First-principles data

Within PBE, Sc5Re2O12 [No. 12] is found to have a conventional cell volume of 442.3 Å³ and a number of formula units Z of 2.